{"compound": "Ti2S", "space_group": "Pnma", "method": "r²SCAN", "product of resistivity and electron mean free path along the least favourable axis [×10⁻¹⁶ Ω m²]": 38.9}